## lutetium thallium carbide (Lu3TlC) (space group Pm-3m, no. 221)
LDA results
unit cell volume: 100.8 Å³
number of atoms in the cell: 5
volume per atom: 20.15 Å³

## silver telluride (AgTe2) (space group Pa-3, no. 205)
r2SCAN results
unit cell volume (Z = 4): 345.2 Å³

## Cu2ZnSnTe2Se2 (space group C2, no. 5)
r2SCAN results
unit cell volume (Z = 2): 412.5 Å³

## zirconium silver nitride (Zr3AgN) (space group Cmcm, no. 63)
r2SCAN results
conventional cell volume: 354.6 Å³
number of formula units Z: 4

## sodium zinc beryllium fluoride (Na2ZnBeF6) (space group Fm-3m, no. 225)
r2SCAN+U results
unit cell volume (40 atoms): 417.6 Å³

## CoNiGeS4 (space group Cm)
PBEsol results
unit cell volume (Z = 2): 228.3 Å³

## HfP2S6 (space group Fdd2, no. 43)
PET-MAD-S 1.6 (machine-learned potential) results
unit cell volume: 1982 Å³
number of formula units Z: 8
volume per atom: 27.52 Å³

## Cu2FeCrS4 (space group I-42m)
r2SCAN results
cell volume V: 289.3 Å³
number of atoms in the cell: 16
volume per atom: 18.08 Å³

## Mn6C2O (space group P-42_1m, no. 113)
r2SCAN results
cell volume (18 atoms): 202.2 Å³

## niobium chromium nitride (Nb4CrN5) (space group I4/m, no. 87)
MACE-MPA-0 (machine-learned potential) results
unit cell volume: 213.3 Å³
number of formula units Z: 2

## Bi2TeO6 (space group Cmce, no. 64)
r2SCAN results
unit cell volume (36 atoms): 483.5 Å³
volume per atom: 13.43 Å³

## K2SiAs2 (space group Ibam, no. 72)
r2SCAN results
unit cell volume (20 atoms): 592.4 Å³

## CaSbO2Cl (space group P2_1/m, no. 11)
PET-MAD-S 1.6 (machine-learned potential) results
cell volume V: 191.7 Å³
number of formula units Z: 2
volume per atom: 19.17 Å³

## LiReO4 (space group P63mc)
r2SCAN results
unit cell volume: 300.2 Å³
number of atoms in the cell: 12
volume per atom: 25.02 Å³

## LaYPd4Ga2 (space group Pmc21)
r2SCAN results
unit cell volume: 304.3 Å³
number of formula units Z: 2

## Li-Ni-Al compound LiNiAl2 (space group Cmcm, no. 63)
r2SCAN results
cell volume (16 atoms): 235.2 Å³

## yttrium aluminum tin silicide (Y2AlSnSi2) (space group C2/m, no. 12)
PBEsol results
cell volume: 246.3 Å³
number of formula units Z: 2
volume per atom: 20.53 Å³

## Ba2GaSbO6 (space group Fm-3m, no. 225)
vdW-DF-C09 results
cell volume V (40 atoms): 534.0 Å³

## NaAg2InF8 (space group I422)
r2SCAN results
volume of the conventional unit cell: 309.8 Å³
number of formula units Z: 2

## bcc silver
LDA results
unit cell volume (2 atoms): 32.69 Å³

## KNaB2O4 (space group R3, no. 146)
PBEsol results
unit cell volume (hexagonal axes, 72 atoms): 913.7 Å³

## sodium mercury phosphide (Na4HgP2) (space group R-3m, no. 166)
rev-vdW-DF2 results
volume of the unit cell (hexagonal axes, Z = 3): 551.1 Å³

## ZnSnSb2 (space group I-42d)
MACE-MPA-0 (machine-learned potential) results
unit cell volume: 514.9 Å³
number of formula units Z: 4
volume per atom: 32.18 Å³

## Au3Cu3Sn2 (space group Pmmm)
HSE06 results
cell volume V (Z = 1): 134.6 Å³

## Cr-Fe-Ni compound Cr2Fe3Ni4 (space group C2/m, no. 12)
PBEsol results
remark: doubtful
unit cell volume: 191.9 Å³
number of atoms in the cell: 18

## iron cobalt boride (Fe2Co3B2) (space group I4_1/amd, no. 141)
r2SCAN results
unit-cell volume (28 atoms): 268.2 Å³
volume per atom: 9.580 Å³

## strontium magnesium selenide (Sr5MgSe6) (space group C2/m, no. 12)
r2SCAN results
volume of the unit cell: 700.0 Å³
number of atoms in the cell: 24

## Rb2Li4UO6 (space group P-3m1)
r2SCAN results
cell volume V: 182.0 Å³
number of formula units Z: 1

## V-Co-Ni-Zn compound VCoNiZn (space group F-43m, no. 216)
r2SCAN results
unit cell volume: 187.2 Å³
number of atoms in the cell: 16
volume per atom: 11.70 Å³

## Mn2SiS4 olivine
r2SCAN results
unit cell volume (Z = 4): 551.3 Å³

## Nb-W-Mo compound NbW2Mo5 (space group I4/mmm, no. 139)
r2SCAN results
cell volume V: 254.9 Å³
number of formula units Z: 2
volume per atom: 15.93 Å³

## spinel cadmium thioaluminate (space group Fd-3m, no. 227)
r2SCAN results
volume of the unit cell (56 atoms): 1093 Å³